Calculated properties

Compound; Space group; Method; Remark; Result
tetragonal intermetallic ScGa6; P4/nbm, tetragonal; r²SCAN; -; volume of the conventional unit cell (Z = 2) 251.4 Å³
infinite-layer SrCuO2; P4/mmm, tetragonal; AM05; -; volume of the conventional unit cell (4 atoms) 52.38 Å³
cubic TiGe (titanium germanide); F-43m, cubic; LAK; -; volume of the conventional unit cell (8 atoms) 210.4 Å³
rhombohedral Mg2AlNbO6 (magnesium aluminum niobium oxide); R32, rhombohedral; r²SCAN; -; "volume of the conventional unit cell (hexagonal axes) 610.8 Å³; number of formula units Z 6"
tetragonal CdSnO2 (cadmium tin oxide); P4mm, tetragonal; DFT-LDA; -; "volume of the conventional unit cell 64.43 Å³; number of atoms in the cell 4; volume per atom 16.11 Å³"
trigonal ZrTc2O6 (zirconium technetium oxide); P-31m, trigonal; r²SCAN; -; volume of the conventional unit cell (9 atoms) 104.0 Å³
trigonal intermetallic LiBe4; P-3m1, trigonal; r²SCAN; -; "volume of the conventional unit cell 44.40 Å³; number of formula units Z 1"
tetragonal intermetallic Zr5GaCd2; I4/mcm, tetragonal; GGA-PBEsol; -; volume of the conventional unit cell (Z = 4) 659.1 Å³
monoclinic Bi2MoO6 (bismuth molybdenum oxide); C2/m, monoclinic; PET-OMat-S+D3(BJ) (machine-learned potential); -; "volume of the conventional unit cell 496.9 Å³; number of atoms in the cell 36; volume per atom 13.80 Å³"
Ag2CuSnS4; Fmm2; GGA-PBEsol; -; "volume of the conventional unit cell 685.3 Å³; number of atoms in the cell 32"
2H-tungsten disulphide; P63/mmc, hexagonal; PET-OMAD-S+D3(BJ) (machine-learned potential); -; "volume of the conventional unit cell 99.17 Å³; number of atoms in the cell 6"
triclinic TiV2O4 (titanium vanadium oxide); P-1, triclinic; r²SCAN+U; -; "volume of the conventional unit cell 74.69 Å³; number of atoms in the cell 7"
tetragonal intermetallic InSn3; I-42d, tetragonal; MACE-MPA-0 (machine-learned potential); -; "volume of the conventional unit cell 452.0 Å³; number of formula units Z 4; volume per atom 28.25 Å³"
orthorhombic intermetallic SrPb2; Pnma, orthorhombic; r²SCAN; -; "volume of the conventional unit cell 844.6 Å³; number of atoms in the cell 24"
monoclinic Cu2FeSc2O6 (copper iron scandium oxide); P2/m, monoclinic; r²SCAN+U; -; "volume of the conventional unit cell 262.2 Å³; number of formula units Z 2"
triclinic NaAl6Sb7Te8Cl24; P1, triclinic; r²SCAN+rVV10; -; "volume of the conventional unit cell 1374 Å³; number of atoms in the cell 46; volume per atom 29.88 Å³"
orthorhombic TiRuSi (titanium ruthenium silicide); Pnma, orthorhombic; r²SCAN; -; volume of the conventional unit cell (Z = 4) 173.0 Å³
NdZnAsO; P4/nmm; PET-OMat-S (machine-learned potential); -; "volume of the conventional unit cell 150.0 Å³; number of atoms in the cell 8; volume per atom 18.75 Å³"
tetragonal intermetallic WMnCoGa; I4/mmm, tetragonal; r²SCAN; -; volume of the conventional unit cell (16 atoms) 198.8 Å³
orthorhombic Sr3ZrHfTiO9; Amm2, orthorhombic; PET-OMat-S (machine-learned potential); -; "volume of the conventional unit cell (30 atoms) 410.6 Å³; volume per atom 13.69 Å³"
orthorhombic Zr3CN2; Immm, orthorhombic; GGA-PBE; -; volume of the conventional unit cell (Z = 2) 149.4 Å³
monoclinic Rb2OsO2F4; C2/m, monoclinic; SevenNet-l3i5 (machine-learned potential); -; volume of the conventional unit cell (Z = 2) 312.2 Å³
hexagonal HfMoN2 (hafnium molybdenum nitride); P-6m2, hexagonal; GGA-PBEsol; -; "volume of the conventional unit cell 42.28 Å³; number of formula units Z 1"
In2GaSb3; P-3m1; GGA-PBEsol; -; "volume of the conventional unit cell 156.1 Å³; number of formula units Z 1"
MnFeCo3Pd3; Pmmm; GGA-PBE; doubtful; "volume of the conventional unit cell 105.7 Å³; number of atoms in the cell 8; volume per atom 13.21 Å³"
tetragonal Cs2MgTe2 (cesium magnesium telluride); P-4m2, tetragonal; r²SCAN+rVV10; -; "volume of the conventional unit cell 203.6 Å³; number of formula units Z 1; volume per atom 40.71 Å³"
BaPt2Ga2; I4/mmm; GGA-PBEsol; -; volume of the conventional unit cell (10 atoms) 207.7 Å³
cubic K4Np3MoO12 (potassium neptunium molybdenum oxide); Im-3m, cubic; r²SCAN; -; "volume of the conventional unit cell 600.4 Å³; number of atoms in the cell 40"
orthorhombic intermetallic ScNiCu; Cmcm, orthorhombic; PET-OMat-S (machine-learned potential); -; "volume of the conventional unit cell 177.0 Å³; number of atoms in the cell 12"
In2Sc3P4N; Cm; r²SCAN; -; "volume of the conventional unit cell 377.6 Å³; number of atoms in the cell 20"
Ag2CrF6; P-3m1; PBE+U; -; volume of the conventional unit cell (Z = 3) 398.2 Å³
PrBi; Fm-3m; r²SCAN; -; "volume of the conventional unit cell 281.9 Å³; number of formula units Z 4"